DFT results

CdCsLuTe₃ (space group Cmcm, no. 63)
functional: r2SCAN+rVV10
isochoric heat capacity (50 K): 90.6 J/(mol K)
isochoric heat capacity (100 K): 128.4 J/(mol K)
isochoric heat capacity (200 K): 143.4 J/(mol K)
isochoric heat capacity (298 K): 147.0 J/(mol K)
isochoric heat capacity (600 K): 148.8 J/(mol K)
isochoric heat capacity (1000 K): 149.4 J/(mol K)

CdZnO2 (space group P3m1)
functional: r²SCAN
isochoric heat capacity (50 K): 22.8 J/(mol K)
isochoric heat capacity (100 K): 42.0 J/(mol K)
isochoric heat capacity (200 K): 69.2 J/(mol K)
isochoric heat capacity (298 K): 82.8 J/(mol K)
isochoric heat capacity (600 K): 94.8 J/(mol K)
isochoric heat capacity (1000 K): 98.0 J/(mol K)

Bi₂HfMgNi₂ (space group I4̄2d, no. 122)
functional: r²SCAN
isochoric heat capacity (50 K): 48.6 J/(mol K)
isochoric heat capacity (100 K): 101.4 J/(mol K)
isochoric heat capacity (200 K): 134.4 J/(mol K)
isochoric heat capacity (298 K): 142.2 J/(mol K)
isochoric heat capacity (600 K): 147.6 J/(mol K)
isochoric heat capacity (1000 K): 148.8 J/(mol K)

AgBaScSe₃ (space group Cmcm, no. 63)
functional: r2SCAN+rVV10
isochoric heat capacity (50 K): 65.4 J/(mol K)
isochoric heat capacity (100 K): 113.4 J/(mol K)
isochoric heat capacity (200 K): 138.6 J/(mol K)
isochoric heat capacity (298 K): 144.6 J/(mol K)
isochoric heat capacity (600 K): 148.2 J/(mol K)
isochoric heat capacity (1000 K): 149.4 J/(mol K)

ytterbium(II) chloride (YbCl2) (space group Pbca, no. 61)
functional: r²SCAN
isochoric heat capacity (50 K): 30.0 J/(mol K)
isochoric heat capacity (100 K): 54.0 J/(mol K)
isochoric heat capacity (200 K): 68.4 J/(mol K)
isochoric heat capacity (298 K): 71.7 J/(mol K)
isochoric heat capacity (600 K): 74.1 J/(mol K)
isochoric heat capacity (1000 K): 74.4 J/(mol K)
measured: heat capacity 82.9 J/(mol K) (298 K)

L12 Fe₃Ge
functional: r²SCAN
isochoric heat capacity (50 K): 16.0 J/(mol K)
isochoric heat capacity (100 K): 53.2 J/(mol K)
isochoric heat capacity (200 K): 83.6 J/(mol K)
isochoric heat capacity (298 K): 92.0 J/(mol K)
isochoric heat capacity (600 K): 97.6 J/(mol K)
isochoric heat capacity (1000 K): 99.2 J/(mol K)

MnPd₇ (space group Fm3̄m, no. 225)
functional: r²SCAN
isochoric heat capacity (50 K): 63.2 J/(mol K)
isochoric heat capacity (100 K): 139.2 J/(mol K)
isochoric heat capacity (200 K): 180.8 J/(mol K)
isochoric heat capacity (298 K): 191.2 J/(mol K)
isochoric heat capacity (600 K): 197.6 J/(mol K)
isochoric heat capacity (1000 K): 198.4 J/(mol K)

Pt₆Si₅ (space group P2₁/m, no. 11)
functional: r²SCAN
isochoric heat capacity (50 K): 80 J/(mol K)
isochoric heat capacity (100 K): 154 J/(mol K)
isochoric heat capacity (200 K): 223 J/(mol K)
isochoric heat capacity (298 K): 248 J/(mol K)
isochoric heat capacity (600 K): 267 J/(mol K)
isochoric heat capacity (1000 K): 272 J/(mol K)

CCa₂F₂O₃ (space group Pbcn, no. 60)
functional: r²SCAN
isochoric heat capacity (50 K): 24.0 J/(mol K)
isochoric heat capacity (100 K): 70.4 J/(mol K)
isochoric heat capacity (200 K): 121.6 J/(mol K)
isochoric heat capacity (298 K): 144.8 J/(mol K)
isochoric heat capacity (600 K): 176.0 J/(mol K)
isochoric heat capacity (1000 K): 188.8 J/(mol K)

CoGdSi (space group P4/nmm, no. 129)
functional: r²SCAN
isochoric heat capacity (50 K): 17.1 J/(mol K)
isochoric heat capacity (100 K): 39.0 J/(mol K)
isochoric heat capacity (200 K): 60.0 J/(mol K)
isochoric heat capacity (298 K): 67.2 J/(mol K)
isochoric heat capacity (600 K): 72.9 J/(mol K)
isochoric heat capacity (1000 K): 74.1 J/(mol K)

Ca₂O₆SrW (space group R3, no. 146)
functional: r²SCAN
isochoric heat capacity (50 K): 33 J/(mol K)
isochoric heat capacity (100 K): 87 J/(mol K)
isochoric heat capacity (200 K): 160 J/(mol K)
isochoric heat capacity (298 K): 197 J/(mol K)
isochoric heat capacity (600 K): 234 J/(mol K)
isochoric heat capacity (1000 K): 243 J/(mol K)

HgInPSe (space group R3m, no. 160)
functional: r2SCAN+rVV10
isochoric heat capacity (50 K): 41.6 J/(mol K)
isochoric heat capacity (100 K): 66.8 J/(mol K)
isochoric heat capacity (200 K): 87.2 J/(mol K)
isochoric heat capacity (298 K): 93.6 J/(mol K)
isochoric heat capacity (600 K): 98.0 J/(mol K)
isochoric heat capacity (1000 K): 99.2 J/(mol K)

ZnO (space group P63mc)
functional: r²SCAN
isochoric heat capacity (50 K): 8.0 J/(mol K)
isochoric heat capacity (100 K): 18.0 J/(mol K)
isochoric heat capacity (200 K): 32.2 J/(mol K)
isochoric heat capacity (298 K): 39.8 J/(mol K)
isochoric heat capacity (600 K): 47.0 J/(mol K)
isochoric heat capacity (1000 K): 48.8 J/(mol K)
measured: ZnO (wurtzite, P63mc): heat capacity 40.2 J/(mol K) (298 K)

Cu3VO6 (space group Cmc21)
functional: r²SCAN
isochoric heat capacity (50 K): 38 J/(mol K)
isochoric heat capacity (100 K): 84 J/(mol K)
isochoric heat capacity (200 K): 150 J/(mol K)
isochoric heat capacity (298 K): 187 J/(mol K)
isochoric heat capacity (600 K): 229 J/(mol K)
isochoric heat capacity (1000 K): 241 J/(mol K)

beta′-gadolinium molybdate (Gd2Mo3O12)
functional: r²SCAN
isochoric heat capacity (50 K): 78 J/(mol K)
isochoric heat capacity (100 K): 170 J/(mol K)
isochoric heat capacity (200 K): 269 J/(mol K)
isochoric heat capacity (298 K): 320 J/(mol K)
isochoric heat capacity (600 K): 386 J/(mol K)
isochoric heat capacity (1000 K): 408 J/(mol K)

manganese carbodiimide (MnCN2) (space group R3̄m, no. 166)
functional: r²SCAN
isochoric heat capacity (50 K): 9.2 J/(mol K)
isochoric heat capacity (100 K): 30.8 J/(mol K)
isochoric heat capacity (200 K): 56.4 J/(mol K)
isochoric heat capacity (298 K): 68.4 J/(mol K)
isochoric heat capacity (600 K): 84.0 J/(mol K)
isochoric heat capacity (1000 K): 92.0 J/(mol K)

zinc indium selenide (ZnIn2Se4) (space group P4̄2m, no. 111)
functional: r2SCAN+rVV10
isochoric heat capacity (50 K): 67.9 J/(mol K)
isochoric heat capacity (100 K): 122.5 J/(mol K)
isochoric heat capacity (200 K): 158.2 J/(mol K)
isochoric heat capacity (298 K): 166.6 J/(mol K)
isochoric heat capacity (600 K): 172.9 J/(mol K)
isochoric heat capacity (1000 K): 173.6 J/(mol K)

Ba5LaO6 (space group C2/m)
functional: r²SCAN
isochoric heat capacity (50 K): 90 J/(mol K)
isochoric heat capacity (100 K): 185 J/(mol K)
isochoric heat capacity (200 K): 258 J/(mol K)
isochoric heat capacity (298 K): 280 J/(mol K)
isochoric heat capacity (600 K): 294 J/(mol K)
isochoric heat capacity (1000 K): 298 J/(mol K)

AsRhV (space group Pnma, no. 62)
functional: r²SCAN
isochoric heat capacity (50 K): 13.8 J/(mol K)
isochoric heat capacity (100 K): 41.7 J/(mol K)
isochoric heat capacity (200 K): 63.3 J/(mol K)
isochoric heat capacity (298 K): 69.3 J/(mol K)
isochoric heat capacity (600 K): 73.5 J/(mol K)
isochoric heat capacity (1000 K): 74.4 J/(mol K)

perovskite NdRhO3 (space group Pnma)
functional: r²SCAN
isochoric heat capacity (50 K): 15.5 J/(mol K)
isochoric heat capacity (100 K): 41.5 J/(mol K)
isochoric heat capacity (200 K): 79.0 J/(mol K)
isochoric heat capacity (298 K): 98.5 J/(mol K)
isochoric heat capacity (600 K): 117.0 J/(mol K)
isochoric heat capacity (1000 K): 122.0 J/(mol K)

manganese aluminum oxide spinel (MnAl2O4) (space group Fd3̄m, no. 227)
functional: r2SCAN+U
isochoric heat capacity (50 K): 7.0 J/(mol K)
isochoric heat capacity (100 K): 30.8 J/(mol K)
isochoric heat capacity (200 K): 85.4 J/(mol K)
isochoric heat capacity (298 K): 120.4 J/(mol K)
isochoric heat capacity (600 K): 157.5 J/(mol K)
isochoric heat capacity (1000 K): 168.0 J/(mol K)
measured: heat capacity 30.2 cal/(mol K) (spinel, 298 K)

O₁₂P₃TaTi (space group R3c, no. 161)
functional: r²SCAN
isochoric heat capacity (50 K): 42 J/(mol K)
isochoric heat capacity (100 K): 107 J/(mol K)
isochoric heat capacity (200 K): 207 J/(mol K)
isochoric heat capacity (298 K): 270 J/(mol K)
isochoric heat capacity (600 K): 362 J/(mol K)
isochoric heat capacity (1000 K): 398 J/(mol K)

zinc chromate (ZnCrO4) (space group Cmcm, no. 63)
functional: r²SCAN
isochoric heat capacity (50 K): 17.4 J/(mol K)
isochoric heat capacity (100 K): 49.2 J/(mol K)
isochoric heat capacity (200 K): 88.8 J/(mol K)
isochoric heat capacity (298 K): 109.2 J/(mol K)
isochoric heat capacity (600 K): 135.0 J/(mol K)
isochoric heat capacity (1000 K): 143.4 J/(mol K)

AgAs₂In₃S₂ (space group P4̄m2, no. 115)
functional: r2SCAN+rVV10
isochoric heat capacity (50 K): 74.4 J/(mol K)
isochoric heat capacity (100 K): 129.6 J/(mol K)
isochoric heat capacity (200 K): 175.2 J/(mol K)
isochoric heat capacity (298 K): 187.2 J/(mol K)
isochoric heat capacity (600 K): 196.8 J/(mol K)
isochoric heat capacity (1000 K): 198.4 J/(mol K)